Computed values

sanbornite (BaSi2O5), self-trapped hole polaron; r²SCAN; trapping energy: 1.07 eV; level above valence band: 2.61 eV; distortion energy: 1.54 eV; hopping barrier: 0.32 eV
geikielite (MgTiO3) (R-3), self-trapped hole polaron; r²SCAN; trapping energy: 0.70 eV; level above valence band: 1.94 eV; distortion energy: 1.24 eV; hopping barrier: 0.19 eV